Computed values

Compound, Symmetry, Case, Theory, Result, measured
tetragonal Ca2Mg2Hg, "I4/mmm, No. 139", -, r²SCAN, ρ 3.62 g/cc; formation energy with respect to competing phases 245 meV atom⁻¹; cohesive energy 1.69 eV per atom; Fermi-level density of states 0.67 per eV per atom, -
argyrodite Li6O(PO4)Cl, -, -, r²SCAN+rVV10, ρ 2.29 g/cc; formation energy with respect to competing phases 7 meV atom⁻¹; cohesive energy 4.61 eV per atom, -
A15 Zr3Pb, -, -, r²SCAN, ρ 8.70 g/cc; formation energy with respect to competing phases 10 meV atom⁻¹; cohesive energy 5.21 eV per atom; Fermi-level density of states 0.96 per eV per atom, -
hexagonal Sc2RhAl3, "P63/mmc, No. 194", -, r²SCAN, ρ 4.42 g/cc; formation energy with respect to competing phases -30 meV atom⁻¹; cohesive energy 4.86 eV per atom; Fermi-level density of states 0.32 per eV per atom, -
SrO2, Pnma, -, r²SCAN+rVV10, ρ 4.46 g/cc; cohesive energy 4.69 eV per atom, "SrO2 (tetragonal, I4/mmm): density = 4.71 g/cm³ (X-ray density)"
hexagonal BiSF, "P63/mmc, No. 194", -, r²SCAN, ρ 6.63 g/cc; formation energy with respect to competing phases 37 meV atom⁻¹; cohesive energy 3.40 eV per atom, -
orthorhombic Ba2CdTe3, "Pnma, No. 62", -, r²SCAN, ρ 5.56 g/cc; formation energy with respect to competing phases 9 meV atom⁻¹; cohesive energy 3.59 eV per atom, -
tetragonal CaNi4Si2, "I4/mcm, No. 140", -, r²SCAN, ρ 5.89 g/cc; formation energy with respect to competing phases 27 meV atom⁻¹; cohesive energy 4.80 eV per atom; Fermi-level density of states 0.45 per eV per atom, -
cubic Rb2TiH6, "Fm-3m, No. 225", -, r²SCAN, ρ 2.19 g/cc; formation energy with respect to competing phases 180 meV atom⁻¹; cohesive energy 2.36 eV per atom, -
Sr2NiNbO6, P4/m, -, r²SCAN, ρ 5.81 g/cc; formation energy with respect to competing phases 24 meV atom⁻¹; cohesive energy 5.83 eV per atom; Fermi-level density of states 0.11 per eV per atom, -
triclinic Li2VIO7, "P-1, No. 2", -, r²SCAN+U, ρ 3.86 g/cc, -
InTaO3, R-3, -, r²SCAN, ρ 6.48 g/cc; formation energy with respect to competing phases 68 meV atom⁻¹; cohesive energy 6.20 eV per atom, -
orthorhombic FeCo2B, "Pmc21, No. 26", -, GGA-PBE, ρ 8.04 g/cc; formation energy with respect to competing phases 33 meV atom⁻¹; cohesive energy 5.50 eV per atom; Fermi-level density of states 0.98 per eV per atom, -
hexagonal SrAgBi, "P63/mmc, No. 194", -, r²SCAN, ρ 7.40 g/cc; cohesive energy 3.04 eV per atom; Fermi-level density of states 0.008 per eV per atom, -
monoclinic WBrCl2, "C2/m, No. 12", -, r²SCAN+U+rVV10, ρ 5.40 g/cc; formation energy with respect to competing phases -6 meV atom⁻¹, -
rhombohedral lutetium tungstate (Lu2W3O12), "R32, No. 155", -, r²SCAN, ρ 5.14 g/cc; formation energy with respect to competing phases 164 meV atom⁻¹; cohesive energy 6.59 eV per atom, -
fluorite calcium difluoride, -, -, r²SCAN+rVV10, ρ 3.26 g/cc; formation energy with respect to competing phases -1385 meV atom⁻¹; cohesive energy 5.62 eV per atom, "density = 3.18 g/cm³ (cubic, 293 K), cohesive energy = 1548 kJ/mol"
chalcostibite copper antimony disulphide, -, -, r²SCAN, ρ 4.93 g/cc; cohesive energy 3.41 eV per atom, "density = 5.011 g/cm³ (chalcostibite, calculated from X-ray cell)"
CaFeO2Cl, C2/m, -, r²SCAN, ρ 3.36 g/cc; formation energy with respect to competing phases -15 meV atom⁻¹; cohesive energy 5.09 eV per atom, -
tetragonal BaMn2Sb2, "I4/mmm, No. 139", -, r²SCAN+rVV10, ρ 5.91 g/cc; formation energy with respect to competing phases -83 meV atom⁻¹; cohesive energy 3.69 eV per atom, -
tetragonal divanadium hydride (V2H), "I41/amd, No. 141", -, r²SCAN, ρ 6.00 g/cc; formation energy with respect to competing phases 34 meV atom⁻¹; cohesive energy 4.05 eV per atom; Fermi-level density of states 0.78 per eV per atom, -
tetragonal chromium(III) oxyhydroxide (CrO(OH)), "P41, No. 76", -, r²SCAN+rVV10, ρ 4.13 g/cc; formation energy with respect to competing phases 148 meV atom⁻¹; cohesive energy 4.78 eV per atom, "CrO(OH) (bracewellite, Pnma): density = 4.286 g/cm³ (calculated from X-ray cell)"
orthorhombic MoBrCl2, "Cmcm, No. 63", -, r²SCAN+U+rVV10, ρ 3.78 g/cc; formation energy with respect to competing phases 41 meV atom⁻¹, -
monoclinic sodium cuprate(III) (NaCuO2), "C2/m, No. 12", -, r²SCAN+rVV10, ρ 4.43 g/cc; formation energy with respect to competing phases -87 meV atom⁻¹; cohesive energy 3.93 eV per atom, -
ZnP5S3, P-1, -, r²SCAN+rVV10, ρ 2.69 g/cc; formation energy with respect to competing phases 39 meV atom⁻¹; cohesive energy 3.44 eV per atom, -
trigonal MnMo2O7, "P312, No. 149", -, r²SCAN, ρ 3.22 g/cc; formation energy with respect to competing phases 56 meV atom⁻¹; cohesive energy 5.51 eV per atom, -
NiAs-type SnCu, P63/mmc, -, GGA-PBEsol, ρ 8.162 g/cc; mean NN distance 2.743 Å; a-axis length 3.289 Å; c lattice constant 7.918 Å; ⟨d⟩ from the Sn site to its 12 NNs 3.016 Å, "a = 4.198, c = 5.096 Å (NiAs type, 298 K)"
tetragonal Rb2MgSbI, "P4/nmm, No. 129", -, optB86b-vdW, ρ 3.76 g/cc; formation energy with respect to competing phases 28 meV atom⁻¹, -
cubic Rb2SBr6, "Fm-3m, No. 225", -, r²SCAN+rVV10, ρ 4.12 g/cc; formation energy with respect to competing phases 3 meV atom⁻¹; cohesive energy 2.46 eV per atom, -
tetragonal La2NCl3, "P42/mcm, No. 132", -, r²SCAN+rVV10, ρ 4.56 g/cc; formation energy with respect to competing phases 100 meV atom⁻¹; cohesive energy 5.38 eV per atom, -
orthorhombic lithium magnesium orthosilicate (Li2MgSiO4), "Pmn21, No. 31", -, r²SCAN, ρ 2.68 g/cc; formation energy with respect to competing phases -21 meV atom⁻¹; cohesive energy 5.43 eV per atom, -
hexagonal Zr2Cr3Ni, "P63/mmc, No. 194", nonmagnetic calculation, r²SCAN+rVV10, ρ 7.58 g/cc; cohesive energy 4.62 eV per atom; Fermi-level density of states 0.957 per eV per atom, -